DFT results

At the r²SCAN+rVV10 level, La2TiFeO6 [P4/mmm, No. 123] (remark: another spin order may be lower) shows a M_tot of 3.91 μB per formula unit.
According to hybrid DFT (HSE06), Al12O17 [P63/mmc, No. 194] has a M_tot of 0.00 μB per formula unit.
According to r²SCAN+rVV10, Li6PdI8 [Fm-3m, No. 225] has a M_tot of 0.00 μB per formula unit.
At the DFT (r2SCAN) level, Mn8Os2SiGe [C2/m, No. 12] (remark: another spin order may be lower) shows a M_tot of 27.23 μB per formula unit.